First-principles data

PBEsol run on Ga2In3As5 (I-4m2) finished: unit cell volume (20 atoms) = 519.0 Å³
PBEsol run on GaAuY (C2/m) finished: unit cell volume = 241.1 Å³, number of atoms in the cell = 12
r²SCAN run on Ir8ScLa3 (R3m) finished: unit cell volume (hexagonal axes, 36 atoms) = 665.6 Å³, volume per atom = 18.49 Å³
LDA run on AlTaHfC (P-6m2) finished: unit-cell volume (8 atoms) = 117.7 Å³
EAM (force field) run on WTaTi (Imma) finished: unit-cell volume (12 atoms) = 217.3 Å³
PBEsol run on Pt6IrFe (I4/mmm) finished: conventional cell volume = 232.7 Å³, number of atoms in the cell = 16, volume per atom = 14.54 Å³
r²SCAN run on CsAsO3 (P21/c) finished: cell volume = 409.2 Å³, number of atoms in the cell = 20, volume per atom = 20.46 Å³
MACE-MPA-0 (machine-learned potential) run on MoSi7C8 (R3m) finished: cell volume V (hexagonal axes) = 518.0 Å³, number of formula units Z = 3